{"compound": "natroxalate (sodium oxalate)", "method": "r2SCAN meta-GGA", "volume of the unit cell [Å³]": 186.2, "number of atoms in the cell": 16}
{"compound": "tetragonal Pd₉Mn₂Ta", "space_group": "I4/mmm", "method": "r2SCAN meta-GGA", "unit-cell volume [Å³]": 361.2, "number of atoms in the cell": 24}
{"compound": "Ir2PtNiSi4", "space_group": "Pm", "method": "SevenNet-0 (machine-learned potential)", "conventional cell volume (8 atoms) [Å³]": 112.2}
{"compound": "orthorhombic Ti₂SrPbO₆", "space_group": "Amm2", "method": "DFT (PBEsol)", "cell volume V [Å³]": 241.6, "number of formula units Z": 2}
{"compound": "monoclinic GaAl₂PN₂", "space_group": "C2", "method": "PET-OMAD-S (machine-learned potential)", "unit cell volume [Å³]": 136.4, "number of formula units Z": 2}
{"compound": "Pb2SnO6", "space_group": "Pnnm", "method": "HSE06 hybrid DFT", "unit-cell volume [Å³]": 238.0, "number of atoms in the cell": 18}
{"compound": "monoclinic Al₄Cu₂WNb", "space_group": "C2", "method": "MACE-MPA-0 (machine-learned potential)", "conventional cell volume (Z = 6) [Å³]": 710.8, "volume per atom [Å³]": 14.81}
{"compound": "tetragonal Al₃GeP₂", "space_group": "I4̄m2", "method": "DFT (PBEsol)", "unit cell volume [Å³]": 257.0, "number of formula units Z": 2, "volume per atom [Å³]": 21.42}